Computed values

cubic IrO6Ra2Zn [#225] was studied in DFT-r2SCAN, where its average QTAIM atomic volume of Ra equals 23.4 Å³, its average QTAIM atomic volume of Zn equals 8.9 Å³, its average QTAIM atomic volume of Ir equals 10.5 Å³ and its average QTAIM atomic volume of O equals 12.1 Å³.
orthorhombic Co2HoIn [#51] was studied in DFT-r2SCAN, where its ΔE_f equals -0.3 eV/atom.
Within r²SCAN+rVV10 with HSE06 band edges, Ga vacancy in Ga2TeS2 [I41md] is found to have a ZPL position for hole capture by a center of charge -2 of 1.98 eV, a Franck–Condon relaxation energy on hole trapping by the -2 charge state of 1.01 eV, a mean energy of the phonons coupled to hole capture by a centre of charge -2 of 11 meV, a lower limit of the Huang-Rhys parameter for hole capture at q = -2 of 95.1, a classical barrier ΔE_b for non-radiative hole capture in the -2 charge state of 0.23 eV and a peak emission energy E_em for hole capture at charge -2 (if radiative) of 0.97 eV.
monoclinic La4PS2Sn [#10] was studied in r²SCAN+rVV10, where its Sn-site V_zz equals 1.48 ×10²¹ V/m², its quadrupole asymmetry parameter for tin equals 0.76, its P-site V_zz equals 0.82 ×10²¹ V/m² and its quadrupole asymmetry parameter for phosphorus equals 0.29.
trigonal AgF6RhZn [#163] was studied in DFT-r2SCAN, where its mean atomic volume equals 14 Å³ per atom.
rhombohedral HI2Sc [#160] was studied in rVV10, where its electron effective mass equals 1.05 m₀.
Within DFT-r2SCAN, triclinic Ni5Pt7 [#2] is found to have a net magnetic moment μ of 0.6 μ_B/atom.
Within DFT-r2SCAN, orthorhombic B2FLi6O6Rb [#62] (absolute temperature 300 K) is found to have a κ_ph of 1.5 W/mK, an isotope-pure lattice thermal conductivity (LTC) of 1.6 W/mK, a lattice thermal conductivity at a crystallite size of 100 nm of 1.4 W/mK, a lattice heat diffusivity of 0.58 mm²/s, a volumetric heat capacity at constant volume of 2.60 MJ/(m³ K) and an anharmonic linewidth/frequency (heat-capacity-weighted, %) of 4.5.
Within DFT-PBEsol, the (10-10) face of hexagonal CGaMnTi [#186] (7.7 Å slab) is found to have a mean nearest-neighbour distance of 2.095 Å, a geometric slab thickness excluding atomic radii of 6.899 Å and a separation of the closest pair of atoms of 1.868 Å.
trigonal MnO6PdPt [#163] (alternating spin-up and spin-down (0001) planes) was studied in DFT-HSE06, where its net magnetic moment μ equals 0.0 μ_B/atom.
Holes in rhombohedral NaO2Tl [#166] was studied in HSE06 with spin–orbit coupling, where its thermopower S with 1e+18 carriers/cm³ at 600 K equals 848 μV K⁻¹, its thermopower S with 1e+19 carriers/cm³ at 600 K equals 650 μV K⁻¹, its thermopower S with 1e+20 carriers/cm³ at 600 K equals 454 μV K⁻¹ and its thermopower S with 1e+21 carriers/cm³ at 600 K equals 269 μV K⁻¹.
Within r²SCAN+rVV10, amorphous Ga12Se74Te14 (remark: a learned potential made the glass) is found to have a material density of 4.66 g/cm³.
Within r²SCAN+rVV10, rhombohedral NbTe8Zr3 [#166] is found to have a Zr 4d contribution to N(E_F) in states per eV per Zr atom of 0.50, a Nb 4d contribution to N(E_F) in states per eV per Nb atom of 1.50, a Te 5s contribution to N(E_F) in states per eV per Te atom of 0.007 and a Te 5p contribution to N(E_F) in states per eV per Te atom of 0.16.
Within r²SCAN+rVV10, Cs2AuPS4 [Pbcm] is found to have a P-site V_zz of -2.15 ×10²¹ V/m² and a quadrupole asymmetry parameter for phosphorus of 0.66.
tetragonal PdPt3 [#139] was studied in DFT-r2SCAN, where its Pd 4d contribution to N(E_F) in states per eV per Pd atom equals 1.18 and its Pt 5d contribution to N(E_F) in states per eV per Pt atom equals 1.42.
Within r²SCAN+rVV10, hexagonal Ba3P4Sb2Sr3 [#189] is found to have an occupation n_5p per Ba atom of 6.0, a centroid of the occupied Ba 5p PDOS (E_VBM = 0) of -13.52 eV, an occupation n_5s per Sb atom of 1.8, a centroid of the occupied Sb 5s PDOS (E_VBM = 0) of -8.56 eV, an occupation n_5p per Sb atom of 4.4 and a centroid of the occupied Sb 5p PDOS (E_VBM = 0) of -1.65 eV.